Simulation summary

CeLu₃Ru₃ [R3m] was studied in r2SCAN, where its plasma frequency equals 3.15 eV, its Fermi velocity v_F (rms) equals 4.13 ×10⁵ m/s, its ρλ equals 21.6 ×10⁻¹⁶ Ω m², its lowest plasma frequency ω_p equals 2.97 eV, its ω_p,max equals 3.23 eV and its resistivity × MFP along the best axis equals 20.5 ×10⁻¹⁶ Ω m².
Within HSE06, NaSbSSe [R3m] (at the lattice parameters of NaIrSSe) is found to have a calculated minimum vertical band gap of 1.249 eV.
Sr₂CmOsO₆ [P2₁/c] was studied in r2SCAN, where its electric field gradient (EFG) V_zz at strontium nuclei equals -4.66 ×10²¹ V/m², its η_Q(Sr) equals 0.27, its Sr NQCC (absolute value) equals 34.4 MHz and its highest Sr NQR frequency equals 5.70 MHz.
bismuth diselenide [C2/m] (for T = 300 K) was studied in r²SCAN+rVV10, where its wavenumber below which vibrational modes carry 50% of the heat current equals 26 1/cm and its wavenumber below which vibrational modes carry 90% of the heat current equals 75 1/cm.
Within r²SCAN shifted to the HSE06 gap, Na₃Bi₂MnS₆ [C2/m] is found to have a calculated optical absorption onset relative to E_g of 0.12 eV, a threshold energy for direct absorption of 10 per micrometer of 1.99 eV, a direct optical absorption coefficient α at λ = 589 nm of 9.4 per μm and a η_max of an ideal 0.5 μm thick solar cell (direct transitions only) of 12.3 %.
C₄H₇NO₆P₂S₂ [P-1] was studied in r²SCAN+rVV10, where its C44 equals 23.9 GPa, its C55 equals 14.4 GPa, its C66 equals 11.2 GPa, its C14 equals 1.4 GPa, its C15 equals -2.3 GPa and its C16 equals 0.5 GPa.
Co₃AsP [P2₁/m] was studied in r²SCAN+rVV10, where its ΔH_f equals -0.22 eV atom⁻¹.
YHfAu₅ [P4/nmm] was studied in r2SCAN, where its volume equals 19.3 A^3/atom.
VMo₂S₄ [C2/m] was studied in r2SCAN, where its energy above hull (E_hull) equals 21 meV atom⁻¹, its atomisation energy per atom equals 4.95 eV atom⁻¹ and its density equals 5.32 g/cm³.
NiMnSb (100)/PbS (100) was studied in r²SCAN+rVV10 (remark: this method failed a lab check: work of separation), where its work of separation equals 1.93 J/m^2.
Within HSE06, Li₂CeCmMo₄O₁₆ [P-4] is found to have a calculated E_g of 2.30 eV.
A neutral P vacancy in BaSn(PO4)2 [C2/m] (P-rich) was studied in r2SCAN, where its energy of formation with atoms fixed at their unrelaxed positions equals 16.69 eV and its change in net magnetic moment equals 1 μ_B.
Ba(BrO₃)₂·H₂O [C2/c] was studied in r2SCAN, where its C44 equals 18.8 GPa, its C55 equals 14.7 GPa, its C66 equals 5.8 GPa, its C15 equals 2.7 GPa, its C25 equals -3.8 GPa and its C35 equals 2.6 GPa.
Within r2SCAN, CaNi2Si3 [Cmcm] is found to have a reflectivity for light of wavelength 450 nm of 48 %, a reflectivity for light of wavelength 550 nm of 54 %, a reflectivity for light of wavelength 633 nm of 56 % and a reflectivity for light of wavelength 650 nm of 56 %.
Ge₂As₂Te₅ (0001)/SrMg₂Bi₂ (0001) was studied in r²SCAN+rVV10, where its work of separation equals 0.52 J/m^2 and its shortest distance across the interface equals 2.94 Å.
Electrons in rhombohedral lanthanum aluminate was studied in HSE06 + SOC, where its thermopower S with 1e+18 carriers/cm³ at 900 K equals -624 uV/K, its thermopower S with 1e+19 carriers/cm³ at 900 K equals -426 uV/K, its thermopower S with 1e+20 carriers/cm³ at 900 K equals -234 uV/K and its thermopower S with 1e+21 carriers/cm³ at 900 K equals -79 uV/K.
Ba₂SrCaTe₄ [P2/m] was studied in PBEsol (remark: doubtful), where its m_e* equals 0.35 m0.
SiH₃I [Pmn2₁] (under an applied pressure of 3 GPa) was studied in CHGNet 0.3.0+D3(BJ) (machine-learned potential), where its lowest zone-center optical phonon frequency (negative if imaginary) equals 34.52 1/cm.
The (110) surface of Y5GaTe4 [I4/m] was studied in r²SCAN+rVV10, where its work function equals 3.02 eV.
Within r2SCAN, SrMgIn₂Ga₂ [P-3m1] is found to have a plasma frequency of 6.20 eV, a Fermi velocity v_F (rms) of 9.10 ×10⁵ m/s, a ρλ of 12.6 ×10⁻¹⁶ Ω m², a lowest plasma frequency ω_p of 4.61 eV, an ω_p,max of 6.86 eV and a resistivity × MFP along the best axis of 10.9 ×10⁻¹⁶ Ω m².
Within HSE06, the (10-1) surface of double perovskite Sr₂InTaO₆ (O termination above O and O, from the bulk band edges) is found to have an E_vac − E_CBM of 1.52 eV.
HfIrGa [Pnma] was studied in r2SCAN, where its Ga NQCC (absolute value) equals 22.2 MHz and its highest Ga NQR frequency equals 12.4 MHz.
Within r2SCAN, Sc₃As₂S [Immm] (under an applied pressure of 15 GPa) is found to have a longest Sc bond length in the first coordination shell of 2.600 Å and a volumetric strain of -11.58 %.
Within M05, Y₅ScN₆ [C2/m] is found to have a calculated E_g of 1.77 eV.
Within r²SCAN shifted to the HSE06 gap, RhBO₃ [R-3c] is found to have a n_o(589 nm) of 2.53 and a n (E ∥ c, λ = 589 nm) of 2.42.
FeMgSe [P-3m1] was studied in SOGGA, where its power reflection coefficient at 589 nm equals 31.89 %, its n at 589 nm equals 2.044, its extinction coefficient at 589 nm equals 1.655, its n at 193 nm equals 1.931 and its extinction coefficient at 193 nm equals 2.051.
Within r2SCAN, GaOF [P4₁2₁2] is found to have a total (electronic + ionic) dielectric constant of 7.7.
SrRuGe₃ [I4mm] was studied in PBEsol, where its bulk resistivity at room temperature equals 45.6 micro-ohm cm.
Within r2SCAN, Ti₃Nb₂Rh₂ [I4/mmm] is found to have a ⟨V_Bader⟩(Ti) of 10.6 Å^3, a ⟨V_Bader⟩(Nb) of 18.6 Å^3 and a ⟨V_Bader⟩(Rh) of 21.0 Å^3.
ordered In₁.₅Al₀.₅S₃ [R3] was studied in r2SCAN, where its lowest zone-center optical phonon frequency (negative if imaginary) equals 71.71 1/cm.
Within r²SCAN + SOC, holes in Li3Sc(BO3)2 [P21/c] is found to have a thermopower S with 1e+18 carriers/cm³ at 300 K of 706 uV/K, a thermopower S with 1e+19 carriers/cm³ at 300 K of 508 uV/K, a thermopower S with 1e+20 carriers/cm³ at 300 K of 314 uV/K and a thermopower S with 1e+21 carriers/cm³ at 300 K of 141 uV/K.
Within r2SCAN, Lu₄ZrSn₃O₁₄ [R-3m] is found to have a volume of 12.6 A^3/atom.